First-principles data

- CrIn$_{2}$ZnF$_{6}$ (I4/mmm, tetragonal): r²SCAN+U average volume per atom 15 Å3/atom
- Sb$_{2}$TeS$_{2}$ (R3m, rhombohedral): r²SCAN (remark: signs depend on the cell's orientation) SHG coefficient d$_{22}$ 785 pm/V, SHG coefficient d$_{31}$ 285 pm/V, SHG coefficient d$_{33}$ 117 pm/V
- F-43m ZnSe(111)A grown on P-42$_{1}$m BaS$_{3}$(100): r²SCAN+rVV10 minimum atom–atom distance between film and substrate 2.38 angstrom
- SrLi$_{4}$As$_{2}$ (R-3m, rhombohedral): r²SCAN energy above hull (E$_{hull}$) 0.0 meV/atom, cohesive energy per atom 2.98 eV/atom, theoretical density 3.28 g/cm^3
- CdMgSeTe (Pmn21), on the lattice of HgMgSeTe: LC-ωPBE theoretical minimum direct energy gap 6.652 eV
- Cr$_{2}$Nb$_{2}$RuN$_{5}$ (Imm2, orthorhombic): GGA-PBEsol ΔH$_{f}$ -0.6 eV/atom
- Cd$_{4}$PbO$_{5}$ (I4/m, tetragonal): r²SCAN + SOC valence-band spin splitting 0.00 meV, spin-splitting parameter α of the valence band 0.00 eV Å, SOC-induced conduction-band spin splitting 0.00 meV, coefficient α of the linear-in-k spin splitting in the conduction band 0.00 eV Å
- Ag2O3 (Fdd2): the study of doping limits (r²SCAN, against HSE06's band edges) n-type Fermi-level limit below E$_{C}$ -1.31 eV, p-type pinning energy relative to the VBM 0.69 eV